Simulation summary

Within r2SCAN+rVV10, Pm-3m PrB6(111) with an I41/amd Sn(101) overlayer is found to have a work of separation per unit area of 0.967 J/m^2, a shortest interatomic distance across the interface of 2.42 Å and a Φ(Sn) − Φ(PrB6) of 0.0264 eV.
Pnma PtSi(011) on P63/mmc BaNiO3(10-10) was studied in r2SCAN+rVV10 (remark: this method failed a lab check: work of separation), where its work of separation per unit area equals 2.29 J/m^2.
Fdd2 Ba3P4(110) with a R-3m PtCoO2(01-12) overlayer was studied in r2SCAN+rVV10 (remark: this method failed a lab check: work of separation), where its work of separation per unit area equals 1.62 J/m^2.
Within r2SCAN+rVV10, P63cm GdInO3(11-20) with a F-43m GaAs(110) overlayer is found to have a work of separation per unit area of 0.98 J/m^2, a shortest interatomic distance across the interface of 1.90 Å and an interface dipole (ID) of 0.85 eV.
a NiAl(110) coating on WSi2(101) was studied in r2SCAN+rVV10, where its interface separation energy equals 3.48 J/m^2, its adhesion work (no more than twice the surface energy of the metal) equals 3.48 J/m^2, its contact angle (CA) equals 42 degrees and its equilibrium interfacial distance d_0 equals 1.76 Å.
Within r2SCAN+rVV10, Fm-3m NaCl(100) on I-42d CdGeAs2(100) is found to have a work of separation per unit area of 0.232 J/m^2, a shortest interatomic distance across the interface of 2.88 Å and an interface dipole (ID) of -0.301 eV.
Fm-3m CaO(100) with a Pm-3m ScPt(110) overlayer was studied in r2SCAN+rVV10 (remark: this method failed a lab check: work of separation), where its work of separation per unit area equals 0.961 J/m^2.
Within r2SCAN+rVV10, I4/mmm Ba2ZrO4(001) on Fm-3m GeTe(100) is found to have a work of separation per unit area of 0.77 J/m^2, a shortest interatomic distance across the interface of 2.01 Å and an interface dipole (ID) of -3.94 eV.